Computed values

formula & symmetry & method & result \\
\hline
Li2AgSbS4 & I-42m & optPBE-vdW & unit cell volume (16 atoms) 366.4 Å³ \\
Co-Ni-Ga compound CoNi2Ga7 & #139 & r²SCAN & cell volume 583.2 Å³; number of formula units Z 4 \\
scandium aluminum gallium nitride (Sc2AlGaN4) & #123 & GGA-PBE & unit cell volume 84.12 Å³; number of atoms in the cell 8 \\
Au-Zn compound Au5Zn2 & #15 & GGA-PBEsol & unit cell volume (Z = 4) 451.8 Å³; volume per atom 16.14 Å³ \\
radium iron fluoride (RaFe2F7) & #2 & r2SCAN+U & unit-cell volume 279.8 Å³; number of atoms in the cell 20; volume per atom 13.99 Å³ \\
Fe-Ni compound Fe7Ni3 & #12 & GGA-PBEsol & volume of the conventional unit cell (20 atoms) 215.7 Å³ \\
cubic BaF2 & - & GGA-PBEsol & unit-cell volume 234.3 Å³; number of atoms in the cell 12 \\
tantalum arsenide (TaAs2) & #180 & RPBE & conventional cell volume (9 atoms) 156.0 Å³ \\
Mg2SiGePSb3 & #1 & HSEsol & volume of the conventional unit cell (8 atoms) 219.3 Å³ \\
CaMg2SbAs & #156 & LDA & cell volume V (5 atoms) 121.9 Å³ \\
Ti-Mo-Ru compound Ti3MoRu2 & #123 & r²SCAN & volume of the conventional unit cell 89.03 Å³; number of atoms in the cell 6 \\
Ir4Ga3Zn & P4/mmm & GGA-PBEsol & volume of the conventional unit cell 109.0 Å³; number of formula units Z 1 \\
BaMgYTaO6 & F-43m & MACE-MPA-0 (machine-learned potential) & unit-cell volume 523.4 Å³; number of formula units Z 4 \\
ZnBe4SSe4 & I-4m2 & r²SCAN & volume of the conventional unit cell 353.0 Å³; number of formula units Z 2; volume per atom 17.65 Å³ \\
potassium bromide (KBr3) & #2 & HSE & unit cell volume 325.7 Å³; number of atoms in the cell 8 \\
stannite Cu2ZnGeS4 & I-42m & HSE & cell volume V (Z = 2) 302.3 Å³ \\
Ag-In-Au-Bi compound Ag9InAuBi & #156 & GGA-PBE & unit cell volume 231.3 Å³; number of formula units Z 1 \\
Li-Cu-Au compound LiCu4Au3 & #123 & r²SCAN & cell volume V (Z = 1) 111.8 Å³ \\
RbC8 & Fddd & MS2 & unit cell volume 963.4 Å³; number of atoms in the cell 72; volume per atom 13.38 Å³ \\
Nb2MoGe2Si4 & Cm & PET-OMAD-S (machine-learned potential) & conventional cell volume 261.9 Å³; number of formula units Z 2 \\
niobium zirconium oxide (NbZr3O8) & #115 & MACE-MPA-0 (machine-learned potential) & cell volume V (12 atoms) 138.1 Å³ \\
B2 RuGa & Pm-3m & GGA-PBE & volume of the unit cell 27.81 Å³; number of formula units Z 1 \\
Hf4AgZnAlGa5 & #2 & PET-OMAD-S (machine-learned potential) & volume of the conventional unit cell (Z = 1) 198.6 Å³; volume per atom 16.55 Å³ \\
CaLa2TiO6 & P21/c & r2SCANh & unit cell volume 270.0 Å³; number of formula units Z 2 \\